Simulation summary

Q: What does DFT-r2SCAN give for RbSb(SO4)F2 in Pna21?
A: The heat of formation is -2.01 eV per atom.

Q: What does r²SCAN+rVV10 give for RbLiSiAs₂ in C2/m, monoclinic?
A: The convex hull distance ΔE_hull is 16 meV per atom, the cohesive energy (E_coh) is 3.22 eV per atom and the density is 3.75 g/cm3.

Task: estimate the DFT-r2SCAN result for Sr2Ni3Al9 in C2/c.
Answer: mean atoms-in-molecules (AIM) charge on Sr 1.14 e and mean atoms-in-molecules (AIM) charge on Al 0.58 e

Q: What does AM05 give for CrFe₅Al₄ in P4/mmm, tetragonal?
A: The density of states within about 0.2 eV of the Fermi energy is 1.156 states/eV per atom, the spin polarisation near the Fermi level is 3.95 % and the maximum spin magnetic moment on a single atom is 0.655 μ_B.

Q: What does r²SCAN with HSE06 band edges give for hydrogen at an interstitial site (Hᵢ) in RbLiMoO₄ (lithium rubidium molybdate) in Cc, monoclinic (in the growth environment that most promotes this defect)?
A: The formation energy at the VBM for charge state +1 is -2.07 eV, the formation energy at the VBM for charge state 0 is 2.05 eV and the formation energy at the VBM for charge state -1 is 6.85 eV.

Q: What does DFT-r2SCAN give for BaMg2MnH8 in P42/mmc?
A: The DOS effective mass md* of the conduction band is 2.3 m₀, the NC (300 K) is 8.9e+19 cm^-3, the gap to the next-higher conduction band in the same spin channel is 0.22 eV, the effective hole mass is 5.7 m₀, the effective hole mass for density of states calculations is 4.6 m₀ and the effective density of states in the valence band at 300 K is 2.4e+20 cm^-3.

Q: What does DFT-HSE06 give for C on Sb's site in CaZn2Sb2 in P-3m1?
A: The transition level ε(0/-1) measured from the VBM is 0.00 eV and the transition level ε(0/-1) measured down from the CBM is 0.50 eV.

Task: estimate the r²SCAN+rVV10 with HSE06 band edges result for P on Te's site in AgIn3P2Te2 in P-4m2 (in the growth that favours it most).
Answer: midgap formation energy 0.37 eV

Task: estimate the r²SCAN+rVV10 result for La₈GeP₅ in I-4, tetragonal.
Answer: average QTAIM atomic volume of La 23.5 Å³, average QTAIM atomic volume of Ge 32.6 Å³ and average QTAIM atomic volume of P 29.8 Å³

Q: What does r²SCAN+SOC give for positive charge carriers (holes) in K₂Mg(CO₃)₂ (dipotassium magnesium dicarbonate) in R-3m, rhombohedral?
A: The thermoelectric power at 300 K and a carrier density of 1e+18 cm⁻³ is 629 μV K⁻¹, the thermoelectric power at 300 K and a carrier density of 1e+19 cm⁻³ is 431 μV K⁻¹, the thermoelectric power at 300 K and a carrier density of 1e+20 cm⁻³ is 237 μV K⁻¹ and the thermoelectric power at 300 K and a carrier density of 1e+21 cm⁻³ is 66 μV K⁻¹.

Q: What does HLE17 give for Ba2SrCaS4 in P2/m (+1.5% uniaxial strain along [100])?
A: The calculated energy band gap is 3.13 eV.

Q: What does r²SCAN with HSE06 band edges give for a substitutional nitrogen impurity at the selenium site (NSe) in ferroselite (iron diselenide) (remark: further charges may be stable)?
A: The PL FWHM (300 K, hole capture, initial charge -1) is 0.28 eV.